Formula, Symmetry, Functional, Result
Sr2Hg4TlSn, P4/mmm, r2SCAN, unit cell volume 219.4 Å³; number of atoms in the cell 8; volume per atom 27.43 Å³
SnP, R-3m, r2SCAN+D3(BJ), "unit cell volume (hexagonal axes, Z = 6) 320.9 Å³"
MgTe, Fm-3m, r2SCAN, unit cell volume 210.0 Å³; number of atoms in the cell 8
Ca5OS4, I4/mmm, PBEsol, unit cell volume (20 atoms) 417.4 Å³
β-Sn, I41/amd, GFN1-xTB (tight binding), unit cell volume (4 atoms) 88.92 Å³
Ir, P63/mmc, MEAM (force field), unit cell volume (4 atoms) 56.65 Å³
Pb2SeTe, P2/m, PBEsol, unit cell volume 370.5 Å³; number of formula units Z 3
GaAlBi2, P3m1, PBEsol, unit cell volume 127.1 Å³; number of formula units Z 1
ordered InP0.5As0.5, R-3m, PET-OMat-S (machine-learned potential), unit cell volume (hexagonal axes) 269.6 Å³; number of atoms in the cell 12
Sn2Si2CGe3, Amm2, LDA, unit cell volume 328.2 Å³; number of formula units Z 2; volume per atom 20.52 Å³
TaPd, P4/nmm, r2SCAN, unit cell volume 65.56 Å³; number of atoms in the cell 4
GdVO4, I41/amd, r2SCAN, unit cell volume (Z = 4) 330.0 Å³; volume per atom 13.75 Å³